DFT results

Fe(SO4)F (C2/c), vacancy-mediated F self-diffusion, ion charge: -1, path: the easiest that leads in all three directions by r²SCAN+U on a learned potential's paths => activation energy for migration in all three dimensions 3.38 eV